crystal, space group, system, functional, mean in-plane stress σ∥ (positive = tensile) [GPa]
C6H14P4O4Te2, "P-1, #2", "biaxial ε∥ = -1.2%, (001) plane", PET-MAD-S 1.6+D3(BJ) (machine-learned potential), -0.300